Calculated properties

AsGa3S3 in #8 was studied in r²SCAN, where its Pugh's ratio B/G equals 1.60, its longitudinal acoustic velocity equals 4.55 km s⁻¹, its shear-wave speed cs equals 2.65 km s⁻¹, its Debye sound velocity vD equals 2.94 km s⁻¹, its characteristic Debye temperature Θ equals 310 K and its minimum lattice thermal conductivity equals 0.69 W/(m K).
Within r²SCAN+rVV10 with HSE06 band edges, V_In in In2Se6Zn3 in #146 (at (0, 0, 0.5), Wyckoff 3a) (remark: further charges may be stable) is found to have an E(2+/+) - E_VBM of 0.35 eV, an E_CBM - E(2+/+) of 1.53 eV, an E(+/0) - E_VBM of 0.51 eV, an E_CBM - E(+/0) of 1.38 eV, an E(0/−) - E_VBM of 0.52 eV and an E_CBM - E(0/−) of 1.37 eV.
Rb2PuTa3O12 in R-3m was studied in r²SCAN, where its CBM effective mass equals 2.00 m_e.
Within r²SCAN, PtSc3Zn in #63 is found to have a mean-field estimate of the ordering temperature of 442 K, a ΘCW of 419 K and a magnon band width of 683 meV.
Within r²SCAN+rVV10, Zr0.54Al0.23Sc0.23O1.77 glass (remark: a learned potential made the glass) is found to have a Cahill–Pohl κ_min at 300 K of 1.2 W/(m K), a Cahill-Pohl minimum thermal conductivity at high temperature of 1.4 W/(m K), a longitudinal speed of sound of 6.38 km s⁻¹ and a transverse sound velocity of 3.44 km s⁻¹.
Cu2Mg8Ru in #71 was studied in r²SCAN, where its shortest Mg–Cu distance equals 2.72 angstrom, its shortest Mg–Ru distance equals 2.78 angstrom and its shortest Mg–Mg bond length equals 2.83 angstrom.
Br2Cs2I4Te in #139 was studied in r²SCAN+rVV10 (remark: has imaginary modes), where its wavenumber of the most imaginary phonon mode equals -11 cm⁻¹, its maximum phonon frequency equals 208 cm⁻¹ and its highest Γ-point LO phonon wavenumber equals 208 cm⁻¹.
Within r²SCAN+rVV10 with HSE06 band edges, cubic RuS2(100) covered by cubic TiIr3(100) (remark: this method failed a lab check: a barrier's change between two metals on one substrate) is found to have a Schottky barrier to the conduction band of 0.40 eV and a Schottky barrier to the valence band of 1.35 eV.
monoclinic Al2O4Sr was studied in r²SCAN, where its bulk modulus equals 87 GPa.
Ca3Mn2O6 in #139 was studied in r²SCAN+U, where its splitting between the top valence band and the next same-spin band equals 0.03 eV.
Within r²SCAN with HSE06 band edges, V_Hg in HgMg3S4 in #215 (remark: further charges may be stable) is found to have a ZPL of the conduction-band-to-defect transition (initial charge state -1) of 1.11 eV, a structural relaxation energy after a defect of charge -1 captures an electron of 0.55 eV, a mean phonon energy ħω for electron capture at q = -1 of 34 meV, a lower bound on the Huang–Rhys factor S for electron capture in charge state -1 of 16.1, a classical NMP barrier (e⁻ capture, initial charge state -1) of 0.15 eV and a photoluminescence peak energy for radiative recombination of a conduction-band electron with the defect in charge state -1 of 0.57 eV.
Within r²SCAN, NaCuF2 in R-3m is found to have a computed band-gap energy of 2.2 eV.